Computed values

With r²SCAN+rVV10 with HSE06 band edges, we obtain for P-3m1 ZrSe2(0001) on Fm-3m Na2S(111) a hole barrier from ZrSe$_{2}$ into Na$_{2}$S of -0.404 eV and an electron barrier from Na$_{2}$S into ZrSe$_{2}$ of -3.14 eV.
With r²SCAN+rVV10 with HSE06 band edges, we obtain for triclinic Te$_{3}$SeO$_{8}$(001) deposited on cubic RuSi(110) a hole barrier from Te$_{3}$SeO$_{8}$ into RuSi of -2.02 eV and an electron barrier from RuSi into Te$_{3}$SeO$_{8}$ of 1.20 eV.
With r²SCAN+rVV10 with HSE06 band edges, we obtain for trigonal CaMg$_{2}$As$_{2}$(0001) deposited on hexagonal WSe$_{2}$(0001) a hole barrier from CaMg$_{2}$As$_{2}$ into WSe$_{2}$ of 0.991 eV and an electron barrier from WSe$_{2}$ into CaMg$_{2}$As$_{2}$ of 1.42 eV.
Calculations on I-42d MgSiAs2(100) on I-42d CuInSe2(103) with r²SCAN+rVV10 with HSE06 band edges yield a hole barrier from MgSiAs$_{2}$ into CuInSe$_{2}$ of 0.216 eV and an electron barrier from CuInSe$_{2}$ into MgSiAs$_{2}$ of 1.23 eV.
Calculations on F-43m InAs(111)A on P-3m1 Ge2Sb2Te5(0001) with r²SCAN+rVV10 with HSE06 band edges yield a hole barrier from InAs into Ge$_{2}$Sb$_{2}$Te$_{5}$ of 0.30 eV and an electron barrier from Ge$_{2}$Sb$_{2}$Te$_{5}$ into InAs of 0.26 eV.
With r²SCAN+rVV10 with HSE06 band edges, we obtain for cubic GaN(100) deposited on tetragonal GeO$_{2}$(100) a hole barrier from GaN into GeO$_{2}$ of 1.22 eV and an electron barrier from GeO$_{2}$ into GaN of 0.477 eV.
Calculations on Ia-3 Tm2O3(110) on Pca21 HfO2(110) with r²SCAN+rVV10 with HSE06 band edges (remark: 4f levels left out) yield a hole barrier from Tm$_{2}$O$_{3}$ into HfO$_{2}$ of -0.12 eV and an electron barrier from HfO$_{2}$ into Tm$_{2}$O$_{3}$ of -0.51 eV.
Calculations on tetragonal ZrO$_{2}$(001) deposited on orthorhombic ZnSiN$_{2}$(010) with r²SCAN+rVV10 with HSE06 band edges yield a hole barrier from ZrO$_{2}$ into ZnSiN$_{2}$ of -1.61 eV and an electron barrier from ZnSiN$_{2}$ into ZrO$_{2}$ of -0.80 eV.
With r²SCAN+rVV10 with HSE06 band edges, we obtain for orthorhombic SrBi$_{2}$Ta$_{2}$O$_{9}$(100) deposited on cubic CuBr(100) a hole barrier from SrBi$_{2}$Ta$_{2}$O$_{9}$ into CuBr of -2.60 eV and an electron barrier from CuBr into SrBi$_{2}$Ta$_{2}$O$_{9}$ of -1.06 eV.
With r²SCAN+rVV10 with HSE06 band edges, we obtain for I-42d CuBS2(101) on R-3c Al2O3(01-12) a hole barrier from CuBS$_{2}$ into Al$_{2}$O$_{3}$ of 3.63 eV and an electron barrier from Al$_{2}$O$_{3}$ into CuBS$_{2}$ of -1.83 eV.
Calculations on Cmc21 Si2N2O(110) on P-31m BaSb2O6(10-11) with r²SCAN+rVV10 with HSE06 band edges yield a hole barrier from Si$_{2}$N$_{2}$O into BaSb$_{2}$O$_{6}$ of 2.00 eV and an electron barrier from BaSb$_{2}$O$_{6}$ into Si$_{2}$N$_{2}$O of 3.79 eV.
Calculations on 6H SiC(0001)B deposited on hexagonal MoTe$_{2}$(0001) with r²SCAN+rVV10 with HSE06 band edges yield a hole barrier from SiC into MoTe$_{2}$ of -0.08 eV and an electron barrier from MoTe$_{2}$ into SiC of 1.62 eV.
Calculations on tetragonal ZrO$_{2}$(001) deposited on cubic MgAl$_{2}$O$_{4}$(100) with r²SCAN+rVV10 with HSE06 band edges yield a hole barrier from ZrO$_{2}$ into MgAl$_{2}$O$_{4}$ of 0.92 eV and an electron barrier from MgAl$_{2}$O$_{4}$ into ZrO$_{2}$ of -0.66 eV.
Calculations on tetragonal BiOF(001) deposited on cubic MgS(100), fit 2 with r²SCAN+rVV10 with HSE06 band edges yield a hole barrier from BiOF into MgS of -2.50 eV and an electron barrier from MgS into BiOF of -2.13 eV.
Calculations on cubic CuBr(110) deposited on tetragonal ZnGeAs$_{2}$(110) with r²SCAN+rVV10 with HSE06 band edges (remark: this method missed its lab check) yield a hole barrier from CuBr into ZnGeAs$_{2}$ of -0.60 eV and an electron barrier from ZnGeAs$_{2}$ into CuBr of 0.57 eV.
With r²SCAN+rVV10 with HSE06 band edges, we obtain for the LiF(100)/LiCoO2(10-14) interface a hole barrier from LiF into LiCoO$_{2}$ of -3.79 eV and an electron barrier from LiCoO$_{2}$ into LiF of 3.81 eV. Measurements on the interface of LiF with LiCoO2 find a valence band offset of 4.5 eV (LiCoO2's edge is the higher, film).